Calculated properties

AcCdKBr6 (space group No. 163) by r2SCAN+rVV10 → shortest Cd–Br bond length 2.79 angstrom, shortest Ac–Br bond length 3.04 angstrom, shortest K–Br bond length 3.23 angstrom
Ga2PdCa5 (space group No. 140) by DFT-r2SCAN → smallest gallium–gallium separation d_min 2.51 angstrom, shortest Ca–Ga bond length 3.14 angstrom, shortest Ca–Pd bond length 3.27 angstrom